Computed values

We ran r²SCAN on Fe2MnN3 (Imm2) and found that its theoretical electronic band gap is 0.00 eV.